1. Nb₃Ti₄(101) surface in I4/mmm, #139, slab thickness = 9.7 Å: HSEsol calculated band-gap energy 0.0 eV
2. LuSr₂SbO₆ in C2/m, #12: r²SCAN mh* (15° from a) 1.2 m0, hole effective mass along [010] 1.8 m0, valence-band hole effective mass at an angle of 15° to the reciprocal axis c* 3.0 m0
3. Y₆Se₃S₂ in R3̄m, #166: r²SCAN+rVV10 unscreened free-carrier plasma energy ħω_p 2.50 eV, minimum Drude plasma frequency over polarization directions 1.76 eV, energy of the lowest-lying plasmon 17.09 eV, localized surface plasmon resonance quality factor −ε1/ε2 at 633 nm 1.2, solar absorptance αs (opaque) 39 %, fraction of daylight transmitted by a 10-nm-thick film 63 %
4. ullmannite-type PdSbSe(110) surface, Se termination above Pd₂SbSe: r²SCAN directionally averaged tensile surface stress 0.7 N/m
5. CrAs in P63/mmc: PBEsol current-weighted average electron MFP ⟨ℓ⟩ at 300 K 6.9 nm, abs((j_↑ − j_↓)/(j_↑ + j_↓)) 0.0 %
6. NaMg2InF8 in Cmmm: r²SCAN calculated band-gap energy 5.8 eV
7. MoCoNi2Si5 in I-4m2, (100) surface, 3.8 Å film: PBEsol calculated band-gap energy 0.0 eV
8. AlB2-type MnB₂ in P6/mmm, #191, dilute Y at the Mn position: r²SCAN (remark: with a chemical potential of -0.86 eV for the replaced atom) solution energy relative to the elemental solute 0.51 eV